Calculated properties

At the r²SCAN+U level, Na3CoGa3O8 (R-3m) shows a basal-plane hole effective mass of 1.7 m0.
According to r²SCAN+rVV10, Pb2US4I (C2/m) has a hole eff. mass (b direction) of 0.58 m0, a hole eff. mass (9° from bc-plane normal) of 0.65 m0 and an effective hole mass along a direction tilted 9° from the c axis of 3.0 m0.
At the r2SCAN meta-GGA level, Gd3NCl6 (P-1) shows a hole mass m_h at 15 degrees from [1−10] of 6.2 m0, a hole mass m_h at 9 degrees from [011] of 13 m0 and a hole mass m_h at 2 degrees from [11−1] of 18 m0.
At the r2SCAN meta-GGA level, InNaSiS4 (Cmcm) shows a hole eff. mass (c direction) of 0.90 m0, a m_h* along a of 1.8 m0 and a hole eff. mass (b direction) of 6.6 m0.
At the r2SCAN meta-GGA level, TiUO5 (C2/c) shows an effective mass of holes normal to the (100) plane of 0.70 m0, a hole eff. mass (b direction) of 9.4 m0 and a hole eff. mass (c direction) of 12 m0.
At the r²SCAN+U level, CoLa2RbO5 (P4/mbm) shows a basal-plane hole effective mass of 7.7 m0 and a hole eff. mass (c direction) of 2.9 m0.
According to r²SCAN+rVV10, C17H18BrO2P (P-1) has an effective hole mass along a direction tilted 12° from the c axis of 7.7 m0 and a hole eff. mass (9° from bc-plane normal) of 15 m0.
According to r2SCAN meta-GGA, KCdN3O6 (R3) has a basal-plane hole effective mass of 1.8 m0 and a hole eff. mass (c direction) of 1.9 m0.
At the r2SCAN meta-GGA level, AlP (P4_2/mnm) shows a basal-plane hole effective mass of 0.44 m0 and a hole eff. mass (c direction) of 1.5 m0.
At the r²SCAN+rVV10 level, CdSb2F8 (C2/m) shows a hole eff. mass (b direction) of 1.6 m0, a hole mass m_h at 6 degrees from [101] of 4.8 m0 and an effective hole mass along a direction tilted 21° from the c axis of 5.4 m0.
According to r²SCAN+U+rVV10, C2H10Cr2N2O7 (C2/c) has a hole eff. mass (c direction) of 3.8 m0, an effective mass of holes normal to the (100) plane of 30 m0 and a hole eff. mass (b direction) of 37 m0.
At the r²SCAN+rVV10 level, C7H5KO5S (P-1) shows an effective hole mass along a direction 16 degrees from the crystallographic b axis of 3.7 m0, a hole eff. mass (15° from bc-plane normal) of 12 m0 and a hole eff. mass (12° from ab-plane normal) of 32 m0.
At the r²SCAN+rVV10 level, ordered Mg0.2Zn0.8Te (P3m1) shows a basal-plane hole effective mass of 0.64 m0.
According to r2SCAN meta-GGA, Sn4AuRb3 (Pmmn) has a hole eff. mass (c direction) of 0.19 m0 and a m_h* along a of 0.98 m0.
At the r2SCAN meta-GGA level, GaBaLiAs2 (C2/m) shows a m_h* along a of 0.16 m0, a m_h* (⊥ ab plane) of 0.53 m0 and a hole eff. mass (b direction) of 1.7 m0.
According to r2SCAN meta-GGA, NbCr3Na2Se8 (P2/m) has a m_h* along a of 0.28 m0, a hole eff. mass (b direction) of 0.38 m0 and a hole eff. mass (c direction) of 29 m0.
According to r²SCAN+rVV10, La4Bi2S9 (Pnma) has a hole eff. mass (c direction) of 0.67 m0, a m_h* along a of 0.97 m0 and a hole eff. mass (b direction) of 4.4 m0.
At the r²SCAN+rVV10 level, K3Pu3TeS8 (R-3m) shows a basal-plane hole effective mass of 47 m0.
At the r²SCAN+rVV10 level, Rb3As (P6_3/mmc) shows a basal-plane hole effective mass of 2.2 m0 and a hole eff. mass (c direction) of 3.4 m0.
According to r2SCAN meta-GGA, brannerite-type CdV2O6 (C2/m) has a m_h* (12° from a) of 0.90 m0, a hole eff. mass (12° from ab-plane normal) of 1.1 m0 and a hole eff. mass (b direction) of 4.2 m0.
According to r²SCAN+U+rVV10, RbCoBr3 (P63/mmc) has a basal-plane hole effective mass of 1.8 m0 and a hole eff. mass (c direction) of 3.5 m0.
At the r²SCAN+U level, Ca2MnB2O6 (C2/m) shows a hole eff. mass (13° from ab-plane normal) of 34 m0 and a hole eff. mass (b direction) of 38 m0.
According to r2SCAN meta-GGA, Ru2CaO6 (P-31m) has a basal-plane hole effective mass of 1.6 m0 and a hole eff. mass (c direction) of 3.3 m0.
At the r2SCAN meta-GGA level, Ac2H2TeS (P-3m1) shows a basal-plane hole effective mass of 1.5 m0 and a hole eff. mass (c direction) of 18 m0.
At the r²SCAN+rVV10 level, NaAs2S3 (Cm) shows a hole mass m_h at 11 degrees from [10−1] of 0.99 m0, a hole mass m_h at 14 degrees from [101] of 2.0 m0 and a hole eff. mass (b direction) of 3.0 m0.
According to r2SCAN meta-GGA, PaMnNaS4 (Imma) has a m_h* along a of 0.80 m0, a hole eff. mass (b direction) of 6.7 m0 and a hole eff. mass (c direction) of 36 m0.
According to r2SCAN meta-GGA, BaNb3O7N (Cm) has a hole eff. mass (b direction) of 1.9 m0.
At the r²SCAN+rVV10 level, ZrCaRb2Se4 (P2/m) shows a hole eff. mass (b direction) of 0.27 m0, a m_h* (2° from a) of 0.90 m0 and a hole eff. mass (2° from ab-plane normal) of 3.0 m0.
According to r²SCAN+U+rVV10, Mn2Rb3GeBr9 (P-3m1) has a basal-plane hole effective mass of 0.84 m0 and a hole eff. mass (c direction) of 6.5 m0.
According to r²SCAN+rVV10, Pu2HgBr6 (C2/m) has a hole eff. mass (c direction) of 2.7 m0, a hole eff. mass (b direction) of 4.5 m0 and an effective mass of holes normal to the (100) plane of 5.4 m0.
According to r2SCAN meta-GGA, TcK2Br2F4 (C2/m) has a hole eff. mass (b direction) of 5.0 m0.
At the r2SCAN meta-GGA level, AgCuF3 (I4/mmm) shows a basal-plane hole effective mass of 0.99 m0.